DFT results

orthorhombic HfPd2Zn (Pmmn, no. 59)
functional: r²SCAN
Hf-5d N(E_F) per eV per Hf atom: 0.88
Pd-4d N(E_F) per eV per Pd atom: 0.20
Zn-3d N(E_F) per eV per Zn atom: 0.012